Calculated properties

Compound & Functional & Work of separation [J m⁻²] & Shortest interfacial contact distance [angstrom] & Dipole-induced potential shift at the interface [eV] \\
\hline
I-42m Cu2ZnGeS4(110) on Pnma LaGaO3(001) & r2SCAN+rVV10 & 0.93 & 1.96 & 1.47 \\